r²SCAN+rVV10 predicts that CsHICl (space group Pm) has an energy above hull of 49 meV/atom, a cohesive energy of 2.66 eV/atom, a density of 3.17 g/cm³ and a formation energy with spin-orbit coupling of -1.179 eV/atom.
r2SCAN meta-GGA gives KTl2AlF6 (space group Fm-3m) an energy above hull of 0.0 meV/atom, a cohesive energy of 4.36 eV/atom, a density of 6.03 g/cm³ and a formation energy with spin-orbit coupling of -2.934 eV/atom.
r2SCAN meta-GGA gives TlHgIrF6 (space group P-31c) an energy above hull of 44 meV/atom, a cohesive energy of 3.33 eV/atom, a density of 7.09 g/cm³ and a formation energy with spin-orbit coupling of -1.657 eV/atom.
r²SCAN+U predicts that NaLi3CrSbO6 (space group C2) has an energy above hull of 9 meV/atom, a density of 4.44 g/cm³ and a formation energy with spin-orbit coupling of -2.156 eV/atom.